DFT results

r2SCAN+U run on TlNiCl3 (P63/mmc) finished: conventional cell volume (Z = 2) = 241.6 Å³, volume per atom = 24.16 Å³
GGA-PBE run on Pt5InAs (P4/mmm) finished: conventional cell volume (Z = 1) = 117.9 Å³
GGA-PBE run on TaSi2 (I4/mmm) finished: unit cell volume = 88.59 Å³, number of formula units Z = 2
r2SCAN meta-GGA run on BaAl2O4 (P212121) finished: volume of the conventional unit cell = 416.9 Å³, number of formula units Z = 4
r2SCAN meta-GGA run on SnSi3 (P3m1) finished: unit cell volume = 93.99 Å³, number of formula units Z = 1
BEEF-vdW run on kagome metal CsTi3Bi5 finished: volume of the unit cell (Z = 1) = 297.6 Å³, volume per atom = 33.07 Å³
MACE-MPA-0 (machine-learned potential) run on ZrGeO4 (P21/c) finished: unit cell volume = 137.2 Å³, number of atoms in the cell = 12, volume per atom = 11.44 Å³
GGA-PBEsol run on Zr7NbN8 (C2/m) finished: volume of the conventional unit cell (Z = 2) = 371.8 Å³, volume per atom = 11.62 Å³
r2SCAN+rVV10 run on C18H15BrNO3P (P-1) finished: unit-cell volume = 846.3 Å³, number of atoms in the cell = 78, volume per atom = 10.85 Å³
GGA-PBEsol run on Al3GaN4 (P-4m2) finished: conventional cell volume = 85.59 Å³, number of formula units Z = 1, volume per atom = 10.70 Å³
r2SCAN meta-GGA run on scheelite LuVO4 finished: unit-cell volume = 271.5 Å³, number of formula units Z = 4
r2SCAN+rVV10 run on Na2AgBi (P63/mmc) finished: volume of the unit cell = 211.8 Å³, number of formula units Z = 2
r2SCAN+rVV10 run on ZnBeSi2N4 (Pc) finished: unit cell volume = 148.0 Å³, number of formula units Z = 2, volume per atom = 9.250 Å³
r2SCAN meta-GGA run on SrZr4C3N2 (R-3m) finished: unit-cell volume (hexagonal axes) = 409.8 Å³, number of atoms in the cell = 30
r2SCAN+rVV10 run on K2TcBr4Cl2 (C2/m) finished: unit cell volume (18 atoms) = 514.3 Å³
r2SCAN meta-GGA run on Zr6GeBi2 (P-6) finished: unit cell volume = 205.7 Å³, number of formula units Z = 1